DFT results

1. CaPd7Sb2 (I4/mmm): DFT (r2SCAN) modulus of rigidity (G) 30.9 GPa, Young's modulus E 85.4 GPa, Poisson's ratio 0.38, ρ 9.28 g/cm^3, modulus of hydrostatic compression 121 GPa, elastic anisotropy index Aᵁ 1.9
2. trigonal (CH3NH3)2AgInBr6 (P-3): r²SCAN+rVV10 ab-plane effective electron mass 0.71 mₑ, effective electron mass in the c direction 3.6 mₑ